First-principles data

ordered InAs0.25Sb0.75 (space group P3m1) | SevenNet-0 (machine-learned potential) | cell volume 278.1 Å³ | number of atoms in the cell 8 | volume per atom 34.76 Å³